Simulation summary

formula; symmetry; method; result
As1 Bi1 Y2; P4/mmm; DFT-PBEsol; cell volume V (4 atoms) 108.5 Å³
As1 Ga2 In1 N2; Imm2; DFT-r2SCAN; "cell volume V (Z = 2) 191.5 Å³; volume per atom 15.96 Å³"
Ba2SiO4; Fddd; SCAN+rVV10; "volume of the unit cell 964.4 Å³; number of formula units Z 8"
carbon ditelluride (CTe2); P42/mnm; rVV10; conventional cell volume (6 atoms) 208.4 Å³